Simulation summary

DFT (r2SCAN) predicts that CoMoN₂ (#194) has a volume of the unit cell (8 atoms) of 76.32 Å³ and a volume per atom of 9.540 Å³. rSCAN gives bcc metallic silver a volume of the conventional unit cell (2 atoms) of 34.89 Å³. DFT-PBEsol predicts that Sr₂Ca₄GeO₈ (#139) has a unit cell volume (30 atoms) of 441.1 Å³. DFT (r2SCAN) predicts that Sr₂Ir₃PdSi₄ (#115) has a volume of the unit cell (10 atoms) of 178.0 Å³. SevenNet-l3i5 (machine-learned potential) predicts that CuZnSe₂ (#26) has a cell volume (Z = 2) of 177.1 Å³ and a volume per atom of 22.13 Å³. r2SCAN+U gives Pb2Mn2CrO9 (P-1) a cell volume (Z = 2) of 367.4 Å³. HSE06+D3(BJ) gives PCl₂Br (#1) a volume of the conventional unit cell of 125.2 Å³ and a number of formula units Z of 1. hybrid DFT (HSE06) gives zinc monoselenide (ZnSe) a cell volume V of 185.4 Å³ and a number of formula units Z of 4.